DFT results

Task: estimate the r2SCAN+rVV10 and r2SCAN result for CaC2O4·3H2O (P-1).
Answer: electron Frohlich coupling 9.99, hole Frohlich coupling 14.7 and mean longitudinal polar phonon 64 meV

Q: What does r²SCAN give for tetragonal Ba₂InO₃F (P4/nmm, no. 129)?
A: The distance to the next valence band is 0.00 eV.

Task: estimate the r²SCAN result for Pd3Ge (Cmcm).
Answer: volume 15.0 Å³/atom

Task: estimate the r2SCAN shifted to the HSE06 gap result for MgCdSi2As4 (I-4).
Answer: calculated onset above band gap 0.23 eV, onset of direct absorption at 10 per μm 2.70 eV, direct absorption at 589 nm 0.89 per μm and efficiency of an ideal solar cell 0.5 μm thick by direct absorption 19.1 %

Q: What does r²SCAN give for monoclinic sodium cadmium platinum oxide Na₂CdPtO₄ (P2/m, no. 10)?
A: The mean Bader basin volume (Na) is 8.0 Å³, the mean Bader basin volume (Cd) is 14.4 Å³, the mean Bader basin volume (Pt) is 13.3 Å³ and the mean Bader basin volume (O) is 13.1 Å³.

Task: estimate the r²SCAN result for hexagonal terbium copper silicide TbCuSi (P6₃/mmc, no. 194).
Answer: permittivity at 633 nm (ε1) -7.3 and permittivity at 633 nm (ε2) 13

Q: What does r2SCAN+rVV10 give for amorphous Sb₃₇Te₆₃ (remark: a learned potential made the glass; this method failed its lab check; its conductivities tend to be low)?
A: The Allen-Feldman thermal conductivity (600 K) is 0.172 W/(m K).

Q: What does r2SCAN+rVV10 give for Ce4PAt5 (C2/m)?
A: The net moment is 0.00 μB/atom.

Task: estimate the r2SCAN+rVV10 result for monoclinic Ba₂AlSiP (P2₁/m, no. 11).
Answer: elastic constant (C46) -2.9 GPa

Q: What does r2SCAN+rVV10 give for TiAl₃(112) (I4/mmm) on an Al₂O₃(100) (C2/m) substrate?
A: The shortest distance across is 2.17 Å and the interface dipole is 0.58 eV.

Q: What does r2SCAN+rVV10 give for trigonal rubidium lithium plutonium chloride RbLiPuCl₆ (P3̄1c, no. 163)?
A: The density is 3.30 g/cm³.

Q: What does HSE06 give for orthorhombic barium calcium titanium oxide BaCaTi₂O₆ (Pmm2, no. 25) (+2.4% biaxial strain in the (100) plane)?
A: The calculated band gap is 4.05 eV.

Q: What does r2SCAN+rVV10 give for orthorhombic rubidium potassium palladium chloride RbKPdCl₄ (Pmmm, no. 47)?
A: The mean electron mass is 1.20 m_e.

Q: What does r²SCAN give for orthorhombic tantalum ruthenium boride Ta₃RuB₇ (Cmcm, no. 63)?
A: The unscreened plasma energy of free electrons is 4.09 eV, the least unscreened plasma energy over polarisations is 3.72 eV, the plasmonic quality −ε1/ε2 at 633 nm is 0.19, the sunlight absorbed by an opaque piece is 36 %, the daylight through a 10 nm film is 16 % and the width of hyperbolic range is 0.00 eV.

Task: estimate the HSE06 result for YScAu2Ge2 (P3m1) (+1.6% biaxial strain in the (0001) plane).
Answer: energy relative to the unstrained cell 7.734 meV/atom and mean in-plane stress, positive in tension 3.860 GPa

Task: estimate the r2SCAN+rVV10 result for MgF₂(100) (P4₂/mnm) on a RbO(011) (Immm) substrate.
Answer: work of separation 0.239 J/m², shortest distance across 2.83 Å and interface dipole 0.954 eV

Task: estimate the r2SCAN+rVV10 with HSE06 band edges result for Cu₂CdSiTe₄(001) (I4̄2m) on a Te(101̄0) (P3₁21) substrate.
Answer: valence offset (film less substrate) 0.15 eV and conduction offset (film less substrate) 0.87 eV

Q: What does r2SCAN+SOC give for electrons in HfB2O5 (P21/c)?
A: The Seebeck coefficient at 300 K (doping 1e+18 per cm³) is -625 μV/K, the Seebeck coefficient at 300 K (doping 1e+19 per cm³) is -428 μV/K, the Seebeck coefficient at 300 K (doping 1e+20 per cm³) is -237 μV/K and the Seebeck coefficient at 300 K (doping 1e+21 per cm³) is -92 μV/K.

Task: estimate the r²SCAN result for orthorhombic Zr-Zn-In compound ZrZnIn (Cmmm, no. 65) (remark: metallic, and in good metals electrons carry most of the heat).
Answer: bulk over shear modulus 1.62, longitudinal sound speed 4.85 km/s, transverse sound speed 2.82 km/s, mean sound speed 3.13 km/s, Debye temperature 346 K and minimum lattice thermal conductivity 0.80 W/(m K)

Q: What does r²SCAN give for tetragonal cesium osmium iridium phosphide CsOsIrP₂ (I4̄m2, no. 119)?
A: The unscreened plasma energy of free electrons is 2.81 eV, the least unscreened plasma energy over polarisations is 0.59 eV, the lowest plasmon is 0.86 eV, the width of clear window above plasmon is 0.00 eV, the sunlight absorbed by an opaque piece is 64 % and the daylight through a 10 nm film is 36 %.

Task: estimate the SevenNet-l3i5 (machine-learned potential) result for Be2HgZnTe4 (Cm).
Answer: lowest optical phonon at the zone centre (negative if imaginary) 25.27 cm⁻¹

Task: estimate the r²SCAN result for orthorhombic Pd-Al compound PdAl₂ (Pnma, no. 62).
Answer: reflectance (450 nm) 59 %, reflectance (550 nm) 58 %, reflectance (633 nm) 56 % and reflectance (650 nm) 56 %

Q: What does r²SCAN give for orthorhombic V-Rh-Pt compound VRh₃Pt₂ (Cmmm, no. 65)?
A: The electrons per atom (filled shells, V 3d) is 3.7, the band centre from the Fermi level (filled shells, V 3d) is -2.55 eV, the electrons per atom (filled shells, Rh 4d) is 8.2, the band centre from the Fermi level (filled shells, Rh 4d) is -2.96 eV, the electrons per atom (filled shells, Pt 5d) is 8.9 and the band centre from the Fermi level (filled shells, Pt 5d) is -3.73 eV.

Q: What does r²SCAN give for tetragonal Mn-Ni-Zn compound Mn₂Ni₉Zn (P4/mmm, no. 123)?
A: The wavelength (dip in reflectance) is 740 nm and the reflectance (dip in reflectance) is 57 %.

Task: estimate the r²SCAN result for tetragonal Y-Ag-Ga compound YAg₂Ga₂ (I4/mmm, no. 139).
Answer: lowest optical phonon at the zone centre (negative if imaginary) 71.06 cm⁻¹

Task: estimate the HSE06 result for orthorhombic bismuth indium iridium oxide BiIn₂IrO₈ (Cmmm, no. 65).
Answer: sizes of the largest moments within atomic spheres (Ir) 0.89 μB and sizes of the largest moments within atomic spheres (O) 0.18 μB

Q: What does MACE-MPA-0 (machine-learned potential) give for cubic Mn-Ni compound MnNi₇ (Fm3̄m, no. 225) (-0.75% biaxial strain in the (001) plane)?
A: The lowest optical phonon at the zone centre (negative if imaginary) is 123.5 cm⁻¹.

Task: estimate the r2SCAN+rVV10 result for monoclinic cesium lithium indium bromide CsLiInBr₃ (P2₁/m, no. 11).
Answer: band centre from the valence band top (filled shells, Br 4p) -2.28 eV

Task: estimate the r2SCAN+rVV10 result for the (102) surface of AgZn2InPo4 (I-42m).
Answer: surface energy 0.35 J/m2

Task: estimate the r²SCAN result for the (0001) surface of DyZnPO (R-3m) (ending in Zn over P) (remark: 4f levels left out).
Answer: tensile surface stress averaged over directions -0.1 N/m

Q: What does r2SCAN+rVV10 give for Pt₃Si(101̄) (C2/m) on a RbLaO₂(101̄4) (R3̄m) substrate (remark: this method failed a lab check: work of separation)?
A: The work of separation is 1.64 J/m².

Q: What does r²SCAN give for Sc2CoAu (P4/mmm)?
A: The electrons per atom (filled shells, Sc 3d) is 1.9, the band centre from the Fermi level (filled shells, Sc 3d) is -2.12 eV, the electrons per atom (filled shells, Co 3d) is 7.8, the band centre from the Fermi level (filled shells, Co 3d) is -2.16 eV, the electrons per atom (filled shells, Au 5d) is 9.5 and the band centre from the Fermi level (filled shells, Au 5d) is -5.56 eV.